Task: estimate the HSE result for NaGaTe₂ (sodium gallium telluride) (I4/mcm, #140).
Answer: net spin moment 0.00 Bohr magnetons per atom

Q: What does r2SCAN+U give for MgInCrO₄ (magnesium indium chromium oxide) (P4₁22, #91)?
A: The net spin moment is 0.00 Bohr magnetons per atom.

Q: What does r²SCAN give for Sc₂CrTeO₈ (Cmmm, #65)?
A: The net spin moment is 0.00 Bohr magnetons per atom.

Task: estimate the r²SCAN result for Fe₅Al intermetallic (Cmmm, #65).
Answer: net spin moment 2.14 Bohr magnetons per atom

Q: What does r2SCAN+rVV10 give for Pr₂Cd₃Sb₄ (praseodymium cadmium antimonide) (Cmc2₁, #36) (remark: 4f moments left out)?
A: The net spin moment is 0.00 Bohr magnetons per atom.

Q: What does HSE give for Fe₁₁O₁₂ (iron oxide) (P1̄, #2)?
A: The net spin moment is 0.26 Bohr magnetons per atom.

Q: What does r2SCAN+U+rVV10 give for FeClF6 (P21)?
A: The net spin moment is 0.00 Bohr magnetons per atom.

Q: What does LDA give for ScCoF₆ (scandium cobalt fluoride) (R3̄, #148) (fixed TlCoF₆ cell)?
A: The net spin moment is 0.50 Bohr magnetons per atom.

Task: estimate the r²SCAN result for Co₂Ni₇Pt₂ intermetallic (C2/m, #12).
Answer: net spin moment 0.89 Bohr magnetons per atom

Task: estimate the r²SCAN result for Sr₂Ag₁₆Hg intermetallic (R3m, #160).
Answer: net spin moment 0.00 Bohr magnetons per atom

Task: estimate the r²SCAN result for CuSe₃O₉ (Cc, #9).
Answer: net spin moment 0.08 Bohr magnetons per atom

Q: What does GGA-PBEsol give for CsNdSe2 (R-3m)?
A: The net spin moment is 0.75 Bohr magnetons per atom.

Q: What does r²SCAN give for BiMg2MnO6 (R3)?
A: The net spin moment is 0.20 Bohr magnetons per atom.

Q: What does r²SCAN give for FrPuF₆ (francium plutonium fluoride) (R3̄, #148)?
A: The net spin moment is 0.38 Bohr magnetons per atom.

Task: estimate the AM05 result for χ-WCo₃.
Answer: net spin moment 0.21 Bohr magnetons per atom

Q: What does TPSS give for MnRh2Ga (I4/mmm)?
A: The net spin moment is 1.04 Bohr magnetons per atom.

Q: What does r2SCAN+U give for BaCuPd₂F₈ (barium copper palladium fluoride) (P1̄, #2)?
A: The net spin moment is 0.00 Bohr magnetons per atom.

Task: estimate the r²SCAN result for CdCN₂ (R3̄m, #166).
Answer: net spin moment 0.00 Bohr magnetons per atom

Q: What does r²SCAN give for CaEuNBr (R3m)?
A: The net spin moment is 1.75 Bohr magnetons per atom.

Task: estimate the r²SCAN result for BaIr₂Ga₂ intermetallic (Fddd, #70).
Answer: net spin moment 0.00 Bohr magnetons per atom

Q: What does r²SCAN give for TiAg3Zn4 (P4/mmm)?
A: The net spin moment is 0.00 Bohr magnetons per atom.

Task: estimate the r2SCAN+rVV10 result for alpha-quartz GeO2 (P3121).
Answer: net spin moment 0.00 Bohr magnetons per atom

Task: estimate the r²SCAN result for Ca₂PdRuO₆ (calcium palladium ruthenium oxide) (C2/m, #12).
Answer: net spin moment 0.20 Bohr magnetons per atom

Task: estimate the r²SCAN result for Ce₂RhIn₈ intermetallic (P4/mmm, #123).
Answer: net spin moment 0.00 Bohr magnetons per atom

Q: What does GGA-PBEsol give for LiSmTeSe (R3m) (1 + 1 superlattice)?
A: The net spin moment is 1.26 Bohr magnetons per atom.

Q: What does r²SCAN give for Cr2Zn9Ga3 (P-3m1)?
A: The net spin moment is 0.00 Bohr magnetons per atom.

Q: What does r2SCAN+U+rVV10 give for CsNaCoBr₄ (cesium sodium cobalt bromide) (P2₁/m, #11)?
A: The net spin moment is 0.00 Bohr magnetons per atom.

Task: estimate the r²SCAN result for Sr₃Rh₄Zn₂ intermetallic (C2/m, #12).
Answer: net spin moment 0.04 Bohr magnetons per atom

Task: estimate the optPBE-vdW result for MnFe₃Co₂Ni₂ intermetallic (Amm2, #38) (at p = 20 GPa).
Answer: net spin moment 1.02 Bohr magnetons per atom

Task: estimate the r2SCAN+rVV10 result for Sc₂Zr₄O₈Se₂S (P3̄m1, #164).
Answer: net spin moment 0.00 Bohr magnetons per atom

Q: What does r²SCAN give for Al₄GeO₈ (P4̄m2, #115)?
A: The net spin moment is 0.00 Bohr magnetons per atom.

Q: What does r²SCAN give for Ba₄ZrN₄ (barium zirconium nitride) (P1̄, #2)?
A: The net spin moment is 0.00 Bohr magnetons per atom.